DFT results

zinc(II) oxide, -1% uniaxial strain along [1-100]
functional: HISS
lowest optical phonon at the zone centre (negative if imaginary): 102.0 cm⁻¹

Ti<sub>6</sub>CoNi (#139)
functional: r2SCAN
formation energy: -0.17 eV/atom